DFT results

## FeRu3V (space group P-1, No. 2)
DFT-r2SCAN results
nearest-neighbour V–Ru distance: 2.55 Å
distance between nearest iron atoms: 2.56 Å
nearest-neighbour Fe–Ru distance: 2.57 Å

## Mg4RuY5 (space group P4/mmm, No. 123)
DFT-r2SCAN results
nearest-neighbour Y–Ru distance: 2.99 Å
nearest-neighbour Y–Mg distance: 3.28 Å